{"formula": "Sr₃GeO(100) [Pnma] grown on InGaAs₂(100) [P4̄m2] [zincblende (110)]", "xc": "r2SCAN+rVV10", "ideal work of separation [J m-2]": 1.29, "shortest nearest-neighbour distance across the interface [Å]": 2.56, "dipole potential step across the interface [eV]": -2.68}
{"formula": "ZnSb(010) [Pbca] grown on BaZrN₂(001) [P4/nmm]", "xc": "r2SCAN+rVV10", "ideal work of separation [J m-2]": 0.40, "shortest nearest-neighbour distance across the interface [Å]": 3.49, "dipole potential step across the interface [eV]": 1.73}
{"formula": "Fm-3m LaTe(100) on P213 CoSi(100)", "xc": "r2SCAN+rVV10", "ideal work of separation [J m-2]": 2.19, "shortest nearest-neighbour distance across the interface [Å]": 2.78, "contact potential difference Φ(LaTe) − Φ(CoSi) [eV]": -1.31}
{"formula": "HfO₂(001) [P4₂/nmc] grown on IrF₃(101̄4) [R3̄c]", "xc": "r2SCAN+rVV10", "ideal work of separation [J m-2]": 2.50, "shortest nearest-neighbour distance across the interface [Å]": 2.00, "dipole potential step across the interface [eV]": -0.838}
{"formula": "Li(100) [Im3̄m] grown on MgCN₂(011̄2) [R3̄m]", "xc": "r2SCAN+rVV10", "remark": "this method failed a lab check: work of separation", "ideal work of separation [J m-2]": 0.39}
{"formula": "P4/mmm Ba2Nb5O9(001) on P42/mnm SnO2(110)", "xc": "r2SCAN+rVV10", "remark": "this method failed a lab check: work of separation", "ideal work of separation [J m-2]": 1.73}
{"formula": "rock salt-type NaCl(110) with a Mo(110) overlayer", "xc": "r2SCAN+rVV10", "remark": "this method failed a lab check: a work of adhesion's change between two substrates", "ideal work of separation [J m-2]": 0.65, "work of adhesion Wad (at most 2γ_metal) [J m-2]": 0.65, "contact angle [degrees]": 144}
{"formula": "ZrW₂(100) [Fd3̄m] grown on MgSe(100) [Fm3̄m]", "xc": "r2SCAN+rVV10", "remark": "this method failed a lab check: work of separation", "ideal work of separation [J m-2]": 2.38}
{"formula": "TaN-terminated ε-Fe2N-type Ta₂N(101̄1) with an Au(111) overlayer", "xc": "r2SCAN+rVV10", "ideal work of separation [J m-2]": 2.46, "work of adhesion Wad (at most 2γ_metal) [J m-2]": 2.45, "contact angle [degrees]": 0, "equilibrium interface separation deq [Å]": 2.05}
{"formula": "Rh₂P(110) [Fm3̄m] grown on AgI(110) [F4̄3m]", "xc": "r2SCAN+rVV10", "remark": "this method failed a lab check: work of separation", "ideal work of separation [J m-2]": 0.99}
{"formula": "CuBSe₂(101) [I4̄2d] grown on CeO₂(110) [Fm3̄m]", "xc": "r2SCAN+rVV10", "ideal work of separation [J m-2]": 0.861, "shortest nearest-neighbour distance across the interface [Å]": 1.89, "dipole potential step across the interface [eV]": 1.42}
{"formula": "Pn-3m Cu2O(111) on P63/m Ba4Ta2O9(0001)", "xc": "r2SCAN+rVV10", "ideal work of separation [J m-2]": 1.50, "shortest nearest-neighbour distance across the interface [Å]": 1.88, "dipole potential step across the interface [eV]": 3.16}